Computed values

YZnC6 (P6/mmm) by r2SCAN+D4 -> unit cell volume (16 atoms) 182.2 Å³, volume per atom 11.39 Å³
NaSbS$_2$ (R$\bar{3}$m) by r2SCAN -> conventional cell volume (hexagonal axes) 274.7 Å³, number of atoms in the cell 12